We ran DFT-r2SCAN on SrZrSi2O7 [Cmcm] and found that its hole conductivity effective mass (directional harmonic mean) is 3.733 mₑ.
When MnAl2Te4 [I-42m] (at a temperature of 600 K) is calculated with r2SCAN+rVV10, the cubic force at classical thermal amplitudes (% of harmonic) is 27, the percentage contribution of four-phonon processes to the scattering of heat-carrying phonons is 20 and the Wigner coherence term as a percentage of total κL is 3.
When Rh10SnPb [C2/m] is calculated with PET-OMat-S (machine-learned potential), the min. optical phonon freq. at Γ (imag. as negative) is 71.59 cm-1.
We ran DFT-r2SCAN on La2Zn2AsSbO2 [P4mm] and found that its min. optical phonon freq. at Γ (imag. as negative) is 57.69 cm-1, its lattice thermal conductivity (κxx + κyy + κzz)/3 at 300 K is 4.521 W/m-K, its phonon thermal conductivity perpendicular to the c-axis at 300 K is 5.665 W/m-K, its lattice contribution to the c-axis thermal conductivity at 300 K is 2.233 W/m-K and its average κL at 300 K (isotopically pure) is 4.546 W/m-K.
When Cs4HCl2F [P2/m] is calculated with r2SCAN+rVV10, the energy above hull (E_hull) is 39 meV atom⁻¹, the cohesive energy is 3.06 eV/atom and the ρ is 3.77 g/cm^3.
We ran DFT-r2SCAN on CsHSeO3 [P-1] and found that its mh* (17° from c*) is 2.5 mₑ, its hole mass mh at 16° off the b-axis is 4.5 mₑ and its m* of holes at 14° from the a-axis is 24 mₑ.
We ran r2SCAN+rVV10 on Tl2CuHgI6 [C2/m] and found that its me* along b is 0.67 mₑ, its effective mass of electrons at an angle of 7° to [10−1] is 6.5 mₑ and its effective mass of electrons at an angle of 16° to [101] is 16 mₑ.
We ran DFT-r2SCAN on CsHIF7 [P-1] and found that its effective mass of electrons at an angle of 14° to [011] is 5.9 mₑ, its effective electron mass at 24° to the a* axis is 8.2 mₑ and its effective mass of electrons at an angle of 3° to [11−1] is 10 mₑ.